- ZnCoSb6 [C2/m], 121Sb Mössbauer spectrum: r2SCAN+rVV10 ⟨δ⟩ relative to InSb -1.38 mm/s
- TiPbKCl6 [Cc]: r2SCAN+U+rVV10 hole effective density of states (Nv) at 300 K 8e+20 cm⁻³, energy offset ΔE to the next same-spin valence band 0.00 eV, separation of the valence-band edges of the two spin channels 1.48 eV
- Bi2LaBaS6 [P21/c]: r2SCAN shifted to the HSE06 gap + spin-orbit coupling long-wavelength refractive index 3.08, electronic part of the relative permittivity (ε_el) 9.47, real refractive index (589 nm) 3.66, static electronic birefringence 0.333, Δn at 589 nm 0.669, direct-transition absorption onset at α = 1 × 10⁴ cm⁻¹ 1.56 eV
- VMn2I6 [C2/m]: HSE06 computed direct gap E_g^dir 3.11 eV, computed band gap with SOC 3.00 eV